At the DFT (r2SCAN) level, NaCuGa2Se4 (I-4) shows a unit cell volume (16 atoms) of 387.0 Å³.
According to DFT (r2SCAN), Rb2PdSSe (Imm2) has a unit cell volume (10 atoms) of 280.7 Å³.